{"formula": "Hf2TaSn", "sg": "P4/mmm", "xc": "r²SCAN", "colour CIELAB (L*)": 74, "colour CIELAB (a*)": 4, "colour CIELAB (b*)": -1, "colour CIELAB (C*)": 4}
{"formula": "Sr3CaSn12", "sg": "P4/mmm", "xc": "r²SCAN", "colour CIELAB (L*)": 93, "colour CIELAB (a*)": -1, "colour CIELAB (b*)": 2, "colour CIELAB (C*)": 3}
{"formula": "Y3Rh7Ge4", "sg": "C2/m", "xc": "r²SCAN", "colour CIELAB (L*)": 80, "colour CIELAB (a*)": -1, "colour CIELAB (b*)": 3, "colour CIELAB (C*)": 3}
{"formula": "Ca2Ir2In3", "sg": "C2/m", "xc": "r²SCAN", "colour CIELAB (L*)": 74, "colour CIELAB (a*)": 4, "colour CIELAB (b*)": 2, "colour CIELAB (C*)": 4}
{"formula": "Rh2SnAs", "sg": "P21/m", "xc": "r²SCAN", "colour CIELAB (L*)": 78, "colour CIELAB (a*)": -1, "colour CIELAB (b*)": 4, "colour CIELAB (C*)": 4}
{"formula": "YNi2Ir3", "sg": "P6/mmm", "xc": "r²SCAN", "colour CIELAB (L*)": 85, "colour CIELAB (a*)": 1, "colour CIELAB (b*)": 2, "colour CIELAB (C*)": 3}
{"formula": "SrNiAs", "sg": "P-6m2", "xc": "r²SCAN", "colour CIELAB (L*)": 73, "colour CIELAB (a*)": -11, "colour CIELAB (b*)": 23, "colour CIELAB (C*)": 26}
{"formula": "MgRhAuIn", "sg": "P4mm", "xc": "r²SCAN", "colour CIELAB (L*)": 80, "colour CIELAB (a*)": 4, "colour CIELAB (b*)": 14, "colour CIELAB (C*)": 14}
{"formula": "MgNiP", "sg": "Pnma", "xc": "r²SCAN", "colour CIELAB (L*)": 65, "colour CIELAB (a*)": -1, "colour CIELAB (b*)": -11, "colour CIELAB (C*)": 11}
{"formula": "Sr3Pd8Bi", "sg": "R3m", "xc": "r²SCAN", "colour CIELAB (L*)": 77, "colour CIELAB (a*)": 1, "colour CIELAB (b*)": 3, "colour CIELAB (C*)": 3}
{"formula": "La3Ga2Si2", "sg": "C2/m", "xc": "r²SCAN", "colour CIELAB (L*)": 76, "colour CIELAB (a*)": 0.00, "colour CIELAB (b*)": 0.00, "colour CIELAB (C*)": 0.00}
{"formula": "Hf2Ir3Pt3", "sg": "Pmmm", "xc": "r²SCAN", "colour CIELAB (L*)": 74, "colour CIELAB (a*)": 4, "colour CIELAB (b*)": -6, "colour CIELAB (C*)": 7}
{"formula": "Ba4RhO2", "sg": "Cmcm", "xc": "r2SCAN+rVV10", "colour CIELAB (L*)": 72, "colour CIELAB (a*)": 0.00, "colour CIELAB (b*)": 8, "colour CIELAB (C*)": 8}
{"formula": "Ca2Pd2AgIn5", "sg": "P4/mbm", "xc": "r²SCAN", "colour CIELAB (L*)": 87, "colour CIELAB (a*)": -1, "colour CIELAB (b*)": 6, "colour CIELAB (C*)": 6}
{"formula": "Ba3La3MgSe8", "sg": "R-3m", "xc": "r2SCAN+rVV10", "colour CIELAB (L*)": 47, "colour CIELAB (a*)": 0.00, "colour CIELAB (b*)": -9, "colour CIELAB (C*)": 9}
{"formula": "Sc4Hf4Zr", "sg": "C2/m", "xc": "r²SCAN", "colour CIELAB (L*)": 79, "colour CIELAB (a*)": -2, "colour CIELAB (b*)": 1, "colour CIELAB (C*)": 2}